Calculations on tetragonal La7Bi3N2 (space group No. 139) with r2SCAN+rVV10 yield a volume of the conventional unit cell of 685.4 Å³, a number of atoms in the cell of 24 and a volume per atom of 28.56 Å³.

With DFT-r2SCAN, we obtain for hexagonal U2Ni3Al (space group No. 194) (remark: doubtful) a volume of the unit cell (Z = 2) of 181.5 Å³ and a volume per atom of 15.12 Å³.

Calculations on Cu2GeSe2Te (space group Imm2) with DFT-r2SCAN yield a cell volume V (12 atoms) of 278.2 Å³.

With r2SCAN+rVV10, we obtain for tetragonal K2BaGeSe4 (space group No. 121) a unit cell volume of 474.7 Å³ and a number of formula units Z of 2.